Formula; Space group; Method; Result
Sc₂SnTe₄; Cmmm; PBEsol; "unit-cell volume 397.8 Å³; number of atoms in the cell 14; volume per atom 28.41 Å³"
YInN₂; P4/nmm; SevenNet-0 (machine-learned potential); unit-cell volume (8 atoms) 111.5 Å³
RuFe₂Ni; P4/mmm; PBE; unit-cell volume (4 atoms) 49.31 Å³
HgZn₂Pb; F4̄3m; LDA; unit-cell volume (16 atoms) 327.6 Å³
RaPtCl6; R-3m; HSE06; unit-cell volume (hexagonal axes, 24 atoms) 664.1 Å³
NiPtRhO₆; P3̄1c; r2SCAN+U; "unit-cell volume 189.4 Å³; number of formula units Z 2"
Ru4CoNi2; Fmm2; PBEsol; unit-cell volume (Z = 4) 339.0 Å³
ScInN₂; P4/mmm; PBE; "unit-cell volume 49.37 Å³; number of formula units Z 1"
BaNiCl₆; R3̄m; BEEF-vdW; "unit-cell volume (hexagonal axes) 642.9 Å³; number of atoms in the cell 24"
Ca₂Ti₃O₈; C2/m; PBEsol; "unit-cell volume 315.4 Å³; number of formula units Z 2"
Tl₂NiBr₄; P4/mmm; SevenNet-l3i5 (machine-learned potential); "unit-cell volume 258.2 Å³; number of formula units Z 1"
RuCu₂; P3̄m1; r2SCAN; "unit-cell volume 37.27 Å³; number of atoms in the cell 3"
C₁₈H₁₄N₂S₄; P2₁/c; PET-OMAD-S+D3(BJ) (machine-learned potential); "unit-cell volume (Z = 2) 802.2 Å³; volume per atom 10.56 Å³"
Co₁₅CuB₁₆; Pm; r2SCAN; "unit-cell volume (Z = 1) 244.2 Å³; volume per atom 7.630 Å³"
Nd3Ni13B2; P6/mmm; rev-vdW-DF2; unit-cell volume (Z = 1) 235.6 Å³
CaHfH₆; C2/m; PET-MAD-S 1.6 (machine-learned potential); unit-cell volume (16 atoms) 130.6 Å³
MoAl₅; P6₃22; PET-OMAD-S (machine-learned potential); "unit-cell volume 181.5 Å³; number of formula units Z 2"
YV₂Al₄; I4/mmm; r2SCAN; "unit-cell volume 233.8 Å³; number of atoms in the cell 14"
Sr₃CaO₄; Pm3̄m; OFR2; "unit-cell volume 129.6 Å³; number of formula units Z 1"
Fr₂P₃; Fmmm; r2SCAN+rVV10; "unit-cell volume 1468 Å³; number of formula units Z 8; volume per atom 36.69 Å³"
Mg₂Fe₃Al; R3̄m; r2SCAN; unit-cell volume (hexagonal axes, 18 atoms) 272.5 Å³
MgCu2SiSe4; I-42m; OFR2; "unit-cell volume 344.5 Å³; number of atoms in the cell 16"
CaSn₂Sb₂; P3̄m1; PET-OMAD-S (machine-learned potential); unit-cell volume (5 atoms) 152.8 Å³
Cs₂Bi₂Ta₂WO₁₂; C2/m; r2SCAN+rVV10; "unit-cell volume 638.0 Å³; number of atoms in the cell 38"